DFT results

intermetallic Sc<sub>2</sub>RuIn (Fm-3m) was studied in PBE, where its net magnetic moment equals 0.00 μB per formula unit.